Simulation summary

[r2SCAN meta-GGA] potassium nitrate-IV: electrons per atom (filled shells, K 3p) = 6.0, band centre from the valence band top (filled shells, K 3p) = -11.47 eV, electrons per atom (filled shells, N 2p) = 1.8, band centre from the valence band top (filled shells, N 2p) = -7.67 eV, electrons per atom (filled shells, O 2p) = 4.5, band centre from the valence band top (filled shells, O 2p) = -2.98 eV
[r2SCAN meta-GGA] Sr₂FeN₂ (C2/m): elastic constant (C11) = 107 GPa, elastic constant (C12) = 39.5 GPa, elastic constant (C13) = 16.0 GPa, elastic constant (C22) = 151 GPa, elastic constant (C23) = 44.0 GPa, elastic constant (C33) = 128 GPa
[r2SCAN meta-GGA] ScTi2Cu4 (I4/mmm): quadrupole coupling size (Ti) = 13.4 MHz, highest NQR line (Ti) = 2.88 MHz
[BEEF-vdW] Ba₂WCuO₆ (I4/mmm), (001) plane strained biaxially by -1%: density of states within about 0.2 eV of the Fermi level = 0.068 states/eV per atom, spin polarisation near the Fermi level = 18.74 %, largest spin moment on one atom = 0.602 μB
[rSCAN] ZrNbSi (Ima2), fixed ZrWSi cell: density of states within about 0.2 eV of the Fermi level = 0.541 states/eV per atom
[HSE06 hybrid DFT] ZrTiCu (I4mm): lowest optical phonon at the zone centre (negative if imaginary) = 153.3 cm⁻¹
[r2SCAN meta-GGA] LaIrSi₃ (I4mm), neutral La vacancy defect, La-rich conditions: unrelaxed formation energy = 4.96 eV, change of net moment = 0.0 μB
[r2SCAN meta-GGA] LaScGe (P4/nmm): plasma frequency = 2.32 eV, rms Fermi velocity = 3.05 ×10⁵ m/s, resistivity times mean free path = 30.5 ×10⁻¹⁶ Ω m², lowest plasma frequency = 2.27 eV, highest plasma frequency = 2.34 eV, resistivity times mean free path along best axis = 30.2 ×10⁻¹⁶ Ω m²
[HSE06 hybrid DFT] C₁₉H₁₃BrOS (P-1): calculated band gap = 3.2 eV
[HSE06 hybrid DFT] potassium tin tribromide(100) surface (Cmcm), 8.6 Å thick: surface electron affinity = 2.5 eV
[r2SCAN meta-GGA] glaserite-type rubidium lutetium double phosphate (remark: has imaginary modes): highest polar longitudinal frequency = 1162 cm-1
[HSE06 hybrid DFT] Ag₂HgAuF₈ (P-1): calculated band gap = 0.0 eV